* Tb3Pd7P4 in C2/m, monoclinic, (001) slab, outermost layer a half layer of Pd, subsurface Pd and Tb: r²SCAN E_vac − EF 3.76 eV
* SrCaCuGeSi2 in Fmmm, (010) surface, ending in half a plane of SrCa over CuGeSi2: r²SCAN E_vac − EF 2.06 eV
* Nb2Al in P42/mnm, (001) surface: r²SCAN E_vac − EF 3.99 eV
* TaW8Mo3 in C2/m, monoclinic, (001) slab, outermost layer TaW2, subsurface W2Mo: r²SCAN E_vac − EF 4.80 eV
* Mo6B5 in Amm2, orthorhombic, (100) slab: GGA-PBEsol E_vac − EF 3.48 eV
* BaNiO2 in Cmcm, orthorhombic, (100) slab, 14.1 Å film: GGA-PBEsol E_vac − EF 3.26 eV
* Na4Si23 in Pm-3n, (100) surface, ending in Na3Si6 over 2 Si: r²SCAN E_vac − EF 3.38 eV
* Ni5Si, (010)-oriented film, about 11 Å thick, with Pt for the outermost Ni: HSE (remark: doubtful) E_vac − EF 4.98 eV
* Ni8Al7Sn2 in P-3m1, trigonal, (0001) slab, no spin: r²SCAN E_vac − EF 4.62 eV
* YCo2AsN in Cmcm, orthorhombic, (001) slab, outermost layer YAs, subsurface Co: r²SCAN E_vac − EF 3.56 eV
* W2Rh3Zn in P4/mmm, tetragonal, (001) slab, outermost layer Zn, subsurface Rh: r²SCAN E_vac − EF 3.72 eV
* Ni3RuSi2 in P21/m, monoclinic, (100) slab, no spin: r²SCAN E_vac − EF 4.29 eV
* Li2MgAg in Fm-3m, (111) surface: r²SCAN E_vac − EF 3.28 eV
* NiPtS2 in Pmmm, orthorhombic, (011) slab, no spin: r²SCAN E_vac − EF 5.26 eV
* Ni3Cu in P-6m2, hexagonal, (10-11) slab, outermost layer a half layer of Ni, subsurface Ni and Ni: r²SCAN E_vac − EF 4.67 eV
* Sr7Bi3O2 in I4/mmm, tetragonal, (103) slab, outermost layer Bi, subsurface Sr: r2SCAN+rVV10 E_vac − EF 2.60 eV
* Ta2Re in I4/mmm, tetragonal, (112) slab: r²SCAN E_vac − EF 3.78 eV
* CaSc2Pt3 in P4/mmm, tetragonal, (101) slab, 12.4 Å film: r²SCAN E_vac − EF 3.46 eV
* La2IrGa10 in I4/mmm, (101) surface, ending in Ga over Ga, Ga, Ga and La: r²SCAN E_vac − EF 4.16 eV
* Mg2Cu3Si in P63/mmc, (10-11) surface, ending in half a plane of MgCu over Si: r²SCAN E_vac − EF 4.31 eV
* CaAuGa in Pnma, orthorhombic, (210) slab: r²SCAN E_vac − EF 3.30 eV
* Ba3Ga2 in C2/c, (110) surface, 18.4 Å film: optPBE-vdW E_vac − EF 2.55 eV
* Fe2Rh2Pt5 in Fmmm, (001) surface, 11.5 Å film: BEEF-vdW E_vac − EF 5.42 eV
* Ba10Ni5O17 in Immm, orthorhombic, (001) slab: r²SCAN E_vac − EF 2.21 eV